At the r2SCAN+rVV10 level, BiTiO3Cl in C2/m shows an electron effective mass along b of 1.1 m₀, an electron effective mass me* at 18° from a of 11 m₀ and a conduction-band effective mass at 18° from the normal to the (001) plane of 41 m₀.

At the r2SCAN + SOC level, YAlIrO6 in P-31c shows a magnetocrystalline anisotropy energy per unit volume of 13.4 MJ/m³.